monoclinic Br₄CrTl in No. 15 was studied in r2SCAN+U+rVV10 shifted to the HSE06 gap, where its calculated onset–gap separation (E_onset − E_gap) equals 0.19 eV, its direct optical absorption onset E_onset at 10 μm⁻¹ equals 2.99 eV, its direct absorption coefficient at 589 nm equals 0.00 per μm and its theoretical maximum power conversion efficiency of a 0.5 μm thick solar cell from direct absorption equals 13.4 %.

rhombohedral La₂NiRh₃ in No. 166 was studied in r²SCAN, where its La 5d orbital occupancy per atom equals 2.3, its EF-referenced center of mass of the occupied La 5d partial DOS equals -2.76 eV, its La 4f orbital occupancy per atom equals 0.3, its EF-referenced center of mass of the occupied La 4f partial DOS equals -1.92 eV, its Ni 3d orbital occupancy per atom equals 8.8 and its EF-referenced center of mass of the occupied Ni 3d partial DOS equals -1.68 eV.

Within HSE06, a substitutional chlorine impurity at the oxygen site in monoclinic aluminum orthovanadate in No. 12 (Wyckoff site 4i, x = 0.14, y = 0, z = 0.01) (remark: further charges may be stable) is found to have a trap level Et − Ev (+/0) of 2.30 eV and a trap depth Ec − Et (+/0) of 1.57 eV.

A slab model of the (010) surface of MoTaW₂ (roughly 11 angstroms thick, using the ordered phase's crystallographic axes, outermost molybdenum atoms replaced by titanium) was studied in r²SCAN, where its density of states within about 0.2 eV of the Fermi energy equals 0.730 states/eV per atom.

tetragonal Au₃LiLu₄ in No. 123 was studied in LDA, where its density of states within about 0.2 eV of the Fermi energy equals 0.527 states/eV per atom.

Within r2SCAN+rVV10, Si₀.₅C₀.₃₁₉N₀.₁₈₁:H glass (6 at.% H, 2.497 g/cc) (remark: a learned potential made the glass) is found to have a Young's modulus of 199.087 GPa, a mean bond length of 1.899 angstrom, a formation energy per atom of -0.142 eV atom⁻¹ and a pressure P of -9.580 GPa.

cubic CaLaNi₄ in No. 216 was studied in r²SCAN, where its calculated band gap equals 0.00 eV.

Within r2SCAN+rVV10, RbNaAl2Cl8 in R-3 is found to have a closest Al–Cl contact distance of 2.14 angstrom, a closest Na–Cl contact distance of 2.79 angstrom and a closest Rb–Cl contact distance of 3.55 angstrom.